Computed values

We ran PBEsol, harmonic on tetragonal BaHoCu2O5 [P4/mmm, #123] and found that its ratio of the lowest phonon gap's upper edge to its lower (1 if there is no gap) by PBEsol is 1, its zero-point energy by PBEsol is 50.7 meV per atom and its vibrational entropy at 298 K by PBEsol is 217.8 J/(mol K).
When Heusler Pd2HfAl is calculated with PBEsol, harmonic, the ratio of the lowest phonon gap's upper edge to its lower (1 if there is no gap) by PBEsol is 1.51, the zero-point energy by PBEsol is 25.0 meV per atom, the vibrational entropy at 298 K by PBEsol is 160.4 J/(mol K) and the harmonic heat capacity at 298 K by PBEsol is 95.6 J/(mol K).
When orthorhombic LuNiSi3 [Cmmm, #65] (element: Ni) is calculated with PBEsol, harmonic, the ratio of the lowest phonon gap's upper edge to its lower (1 if there is no gap) by PBEsol is 1.03, the zero-point energy by PBEsol is 46.5 meV per atom, the vibrational entropy at 298 K by PBEsol is 128.5 J/(mol K), the mean frequency of Ni's vibrations by PBEsol is 234 cm⁻¹, the mean force constant of Ni by PBEsol is 225 N/m and the root-mean-square displacement of Ni along one axis at 0 K by PBEsol is 0.0385 Å.
When tetragonal Li2NiH4 [I4/mmm, #139] is calculated with PBEsol, harmonic, the ratio of the lowest phonon gap's upper edge to its lower (1 if there is no gap) by PBEsol is 1.04, the zero-point energy by PBEsol is 123.3 meV per atom, the vibrational entropy at 298 K by PBEsol is 86.1 J/(mol K) and the harmonic heat capacity at 298 K by PBEsol is 98.7 J/(mol K).
When Cs2HgPdBr6 [I4/mmm] (element: Cs) is calculated with PBEsol, harmonic, the ratio of the lowest phonon gap's upper edge to its lower (1 if there is no gap) by PBEsol is 1.13, the zero-point energy by PBEsol is 15.4 meV per atom, the vibrational entropy at 298 K by PBEsol is 546 J/(mol K), the harmonic heat capacity at 298 K by PBEsol is 244 J/(mol K), the mean frequency of Cs's vibrations by PBEsol is 38 cm⁻¹ and the root-mean-square displacement of Cs along one axis at 298 K by PBEsol is 0.216 Å.
We ran PBEsol, harmonic on orthorhombic YSnGe [Cmcm, #63] (element: Sn) and found that its ratio of the lowest phonon gap's upper edge to its lower (1 if there is no gap) by PBEsol is 1, its zero-point energy by PBEsol is 24.3 meV per atom, its vibrational entropy at 298 K by PBEsol is 115.8 J/(mol K), its mean frequency of Sn's vibrations by PBEsol is 109 cm⁻¹, its mean force constant of Sn by PBEsol is 95 N/m and its root-mean-square displacement of Sn along one axis at 0 K by PBEsol is 0.039 Å.
When NaFe4S4 [Cmmm] (element: Fe) is calculated with PBEsol, harmonic, the ratio of the lowest phonon gap's upper edge to its lower (1 if there is no gap) by PBEsol is 1.23, the zero-point energy by PBEsol is 50.7 meV per atom, the vibrational entropy at 298 K by PBEsol is 218.7 J/(mol K), the mean frequency of Fe's vibrations by PBEsol is 265 cm⁻¹ and the mean force constant of Fe by PBEsol is 280 N/m.
We ran PBEsol, harmonic on tetragonal InS [P42/m, #84] (element: In) and found that its ratio of the lowest phonon gap's upper edge to its lower (1 if there is no gap) by PBEsol is 1.34, its zero-point energy by PBEsol is 31.1 meV per atom, its vibrational entropy at 298 K by PBEsol is 75.2 J/(mol K), its mean frequency of In's vibrations by PBEsol is 115 cm⁻¹, its mean force constant of In by PBEsol is 131 N/m and its root-mean-square displacement of In along one axis at 0 K by PBEsol is 0.0453 Å. In the lab, InS (Pnnm) shows a standard entropy of 16.5 cal/(mol K) (298 K).